First-principles data

Calculations on KGa2VO6 (C2/c) with r2SCAN shifted to the HSE06 gap yield a threshold energy for direct absorption of 1 per micrometer of 4.77 eV, a calculated absorption onset relative to the band gap of 0.19 eV, a threshold energy for direct absorption of 10 per micrometer of 5.04 eV, an absorption coefficient at 589 nm from direct transitions of 0.00 per μm and a photovoltaic efficiency limit of a 0.5 μm film from direct optical transitions of 0.0 %.
With r2SCAN, we obtain for LaPdAgSn2 (P4/nmm) a shear modulus of 30.8 GPa, a tensile modulus of 82.7 GPa, a Poisson's ratio of 0.34, a volumetric mass density of 8.33 g cm⁻³, a bulk modulus of 87.3 GPa and a Ranganathan–Ostoja-Starzewski anisotropy index of 0.42.
Calculations on CuInBr4 (I-4) with PET-OMAD-S+D3(BJ) (machine-learned potential) yield a minimum optical phonon frequency ω_min at the Γ point (imaginary modes negative) of 50.20 1/cm, an average κ_L at 300 K of 0.503 W m-1 K-1, a κ_L perpendicular to c at 300 K of 0.486 W m-1 K-1, a c-axis component of the lattice thermal conductivity tensor at 300 K of 0.538 W m-1 K-1 and an average lattice thermal conductivity of the isotopically pure crystal at 300 K of 0.504 W m-1 K-1.
Calculations on La2TeSeHF (Imm2) with HSE06 yield a calculated energy gap of 1.97 eV.
With r2SCAN, we obtain for Ba2ZnIrO6 (Fm-3m) (at T = 300 K) a frequency ω at which the normalized cumulative κ_L of 100 nm grains reaches 50% of 84 1/cm and a frequency ω at which the normalized cumulative κ_L of 100 nm grains reaches 90% of 202 1/cm.
With r2SCAN, we obtain for Zr3InC2 (P6_3/mmc) a cell volume per atom of 16.6 Å^3/atom.
With r2SCAN with HSE06 band edges, we obtain for the S vacancy in ordered MgSe0.2S0.8 (I4/mmm) (atomic position 4e: 0, 0, 0.1) (remark: further charges may be stable) an emission linewidth at 300 K for hole capture by the +1 charge state of 0.51 eV.
With r2SCAN+rVV10, we obtain for C4H6Cl4N2Zr (P2_1/c) a Zr 4d orbital occupancy per atom of 2.0, a centroid of the occupied Zr 4d PDOS (E_VBM = 0) of -2.24 eV, a C 2p orbital occupancy per atom of 2.7, a centroid of the occupied C 2p PDOS (E_VBM = 0) of -4.36 eV, a N 2p orbital occupancy per atom of 3.6 and a centroid of the occupied N 2p PDOS (E_VBM = 0) of -3.36 eV.